With r2SCAN meta-GGA, we obtain for Ta3Mn4Ga [No. 123] an interband ε2 (0.5 eV) of 29, an interband ε2 (0.75 eV) of 29, an interband ε2 (1 eV) of 31, an interband ε2 (1.25 eV) of 34, an interband ε2 (1.5 eV) of 31 and an interband ε2 (2 eV) of 29.